Simulation summary

At the r2SCAN+rVV10 level, BiTlCs2Br6 [No. 14] shows a number of electrons in occupied 5p states per Cs atom of 6.0, an occupied Cs 5p band center relative to the valence band maximum of -7.68 eV, a number of electrons in occupied 6s states per Tl atom of 1.9, an occupied Tl 6s band center relative to the valence band maximum of -4.03 eV, a number of electrons in occupied 6p states per Tl atom of 0.9 and a number of electrons in occupied 6s states per Bi atom of 2.0. At the r2SCAN level, arsenopyrite-type RuSbTe [P21/c] shows a u_rms(Te) along a at 298 K of 0.062 angstrom, an rms vibrational amplitude of Te in the b direction at 298 K of 0.061 angstrom and a u_rms,∥c(Te, 298 K) of 0.061 angstrom. At the r2SCAN + spin-orbit coupling level, LuPO4 [I41/a] shows a valence-band spin splitting of 0.00 meV, a valence-band spin-splitting coefficient α of 0.00 eV Å, a spin splitting ΔCB of 0.00 meV and a spin-splitting coefficient αCB of 0.00 eV Å. At the HSE06 + spin-orbit coupling level, p-type conduction in RhSiTe [No. 14] shows a Seebeck coefficient at 900 K and a carrier concentration of 1e+18 cm⁻³ of 549 μV/K, a Seebeck coefficient at 900 K and a carrier concentration of 1e+19 cm⁻³ of 517 μV/K, a Seebeck coefficient at 900 K and a carrier concentration of 1e+20 cm⁻³ of 324 μV/K and a Seebeck coefficient at 900 K and a carrier concentration of 1e+21 cm⁻³ of 145 μV/K. At the SevenNet-l3i5 (machine-learned potential) level, AuNiNb6 [No. 200] shows a compression modulus of 190 GPa. At the PBEsol level, SrS4 [No. 15] shows a ρ_calc of 3.350 g/cm^3, a mean nearest-neighbour (NN) spacing of 2.214 angstrom, an a of 6.055 angstrom, a b of 9.396 angstrom, a unit-cell parameter c of 7.523 angstrom and an angle between the a and c axes of the conventional cell of 90.29 degrees. At the r2SCAN level, Co4As3P [No. 6] shows a cobalt 3d density of states at the Fermi energy per eV per cobalt atom of 0.44, an arsenic 4s density of states at the Fermi energy per eV per arsenic atom of 0.036, an arsenic 4p density of states at the Fermi energy per eV per arsenic atom of 0.17 and a phosphorus 3p density of states at the Fermi energy per eV per phosphorus atom of 0.16. At the r2SCAN+rVV10 level, Ce3GeTe2 [No. 12] shows a volume per atom of 31.8 Å³ per atom. At the r2SCAN level, Pa3ScN6 [No. 36] shows a calculated minimum vertical band gap in the presence of SOC of 1.74 eV. According to r2SCAN+rVV10, amorphous Si22.9P8.9O68.2 (remark: a learned potential made the glass) has a volumetric mass density of 2.353 g/cm^3, a modulus of elasticity of 60.818 GPa, a mean cation coordination number of 4.042, an average nearest-neighbor bond length of 1.602 angstrom and an E_form of -2.737 eV per atom. At the r2SCAN level, HgMnS4C4N4 [No. 82] shows a nearest-neighbour C–N distance of 1.17 angstrom, a nearest-neighbour C–S distance of 1.63 angstrom, a nearest-neighbour Mn–N distance of 2.03 angstrom and a nearest-neighbour Hg–S distance of 2.60 angstrom. At the r2SCAN shifted to the HSE06 gap level, NpAg2Sr2S5 [No. 12] shows a calculated absorption onset energy minus bandgap of 0.41 eV, an energy at which direct absorption first reaches 10 per micrometre of 2.45 eV, an absorption coefficient at 589 nm from direct transitions of 0.018 per μm and a η_max of an ideal 0.5 μm thick solar cell (direct transitions only) of 14.4 %. At the PBEsol level, InPd2Sr [No. 166] shows a compression modulus of 55 GPa. At the r2SCAN level, BiSnIn6 [No. 123] shows an interband imaginary permittivity ε″ at 3 eV of 8.2 and an interband imaginary permittivity ε″ at 5 eV of 1.6. According to r2SCAN, ErPd3S4 [Pm-3n] has a L* of 70, an a* (CIELAB colour) of 4, a CIELAB yellow-blue coordinate b* of 3 and a CIE 1976 a,b chroma of 4. According to PBEsol, ScSr2SbO6 [No. 12] has a volume per atom of 13.0 Å³ per atom. According to r2SCAN+U shifted to the HSE06 gap, CsMoAs2O8 [No. 2] has a calculated absorption onset energy minus bandgap of 0.06 eV, an energy at which direct absorption first reaches 10 per micrometre of 3.48 eV, an absorption coefficient at 589 nm from direct transitions of 3.1 per μm and a η_max of an ideal 0.5 μm thick solar cell (direct transitions only) of 17.2 %. At the r2SCAN level, CoFeV [No. 107] shows a vanadium site moment of -1.14 Bohr magnetons, an iron site moment of 2.67 Bohr magnetons and a cobalt site moment of 1.77 Bohr magnetons. According to r2SCAN+rVV10, In3LaCl6 [No. 14] has a calculated energy gap of 3.10 eV. At the r2SCAN+rVV10 level, Ba2HTeF [No. 119] shows a convex hull distance ΔE_hull of 0.0 meV/atom, a cohesion energy of 4.36 eV per atom, a ρ_calc of 5.33 g/cm^3 and a DFT+SOC formation energy of -2.323 eV per atom. According to r2SCAN, Zr2HfO3 [No. 162] has a magnetic moment per atom of 0.00 μ_B/atom. At the r2SCAN level, Fe2BaO4 [No. 88] shows a max. AM spin splitting of 0.80 eV, an avg. altermagnetic splitting ΔE_avg of 0.284 eV and an altermagnetic (AM) stabilisation energy ΔE = min(E_non-AM) − min(EAM) of 20.3 meV per magnetic atom. According to r2SCAN, Zn2AuPt3 [No. 123] has a Fermi-level density of states of 0.30 per eV per atom. According to r2SCAN, CuNi2La5 [No. 140] has a magnetisation μ0M of 0.072 T and a spin polarization ratio at the Fermi level of -8 %.